Calculations on yttrium orthoaluminate [Pnma] with r2SCAN meta-GGA yield a linear thermal expansion coefficient αa at 300 K of 2.9 10⁻⁶/K, a linear thermal expansion coefficient αb at 300 K of 8.8 10⁻⁶/K and a linear thermal expansion coefficient along the c axis at 300 K of 8.8 10⁻⁶/K. Measurements on YAlO3 (Pnma) find a linear thermal expansion coefficient of 9 10⁻⁶/K (perovskite, single crystal) and a linear thermal expansion coefficient of 8.2 10⁻⁶/K. Calculations on Br6SrTiTl [Cc] with r2SCAN+U+rVV10 shifted to the HSE06 gap yield a computed onset–gap separation (E_onset − E_gap) of 0.09 eV, a lowest photon energy with direct absorption coefficient α_dir ≥ 10 μm⁻¹ of 3.81 eV, a direct-transition absorption coefficient α(589 nm) of 0.00 per μm and a photovoltaic efficiency limit of a 0.5 μm film from direct optical transitions of 5.1 %.